Calculated properties

[r2SCAN] Ag3PuF8 (space group C2/m): total DOS at the Fermi energy calculated with SOC = 0.67 per eV per atom
[r2SCAN] FePd₄PtP (space group P4/mmm): total DOS at the Fermi energy calculated with SOC = 0.27 per eV per atom
[r2SCAN] Ca₄IrGe (space group C2/c): total DOS at the Fermi energy calculated with SOC = 0.48 per eV per atom
[r2SCAN] Sr₂PdAmO₆ (space group P2₁/c): total DOS at the Fermi energy calculated with SOC = 0.05 per eV per atom
[r2SCAN] Ta2MoSi6 (space group C222): total DOS at the Fermi energy calculated with SOC = 0.26 per eV per atom
[r2SCAN+rVV10] Pt2IrTe6 (space group P-31m): total DOS at the Fermi energy calculated with SOC = 0.19 per eV per atom
[r2SCAN] Mg₈IrSn₂ (space group Immm): total DOS at the Fermi energy calculated with SOC = 0.28 per eV per atom
[r2SCAN] Fr₃Ru₂O₈ (space group R3̄m): total DOS at the Fermi energy calculated with SOC = 0.74 per eV per atom